| Formula | Space group | Case | Functional | W<sub>ad</sub> on Pd(001) (r²SCAN+rVV10) [J m-2] | r2SCAN+rVV10 wetting ratio with Pd(001) | γ<sub>int</sub> with Pd(001) (r²SCAN+rVV10) [J m-2] |
|---|---|---|---|---|---|---|
| Mg<sub>2</sub>NiO<sub>4</sub> | Cmmm, No. 65 | partner: Pd(001) | r²SCAN+rVV10 | 1.68 | 0.40 | 1.79 |